{"compound": "Rh3La", "space_group": "#166", "method": "r2SCAN", "cell volume (hexagonal axes, 36 atoms) [Å³]": 650.9}
{"compound": "ZnCu2SiSe2Te2", "space_group": "#5", "method": "r2SCAN", "unit cell volume (16 atoms) [Å³]": 380.0, "volume per atom [Å³]": 23.75}
{"compound": "Cd2SiO3F2", "space_group": "Cmc21", "method": "HSE06", "volume of the unit cell [Å³]": 402.6, "number of atoms in the cell": 32}
{"compound": "ZnPb4S4Se", "space_group": "#160", "method": "PBEsol", "unit cell volume (hexagonal axes) [Å³]": 722.3, "number of formula units Z": 3, "volume per atom [Å³]": 24.08}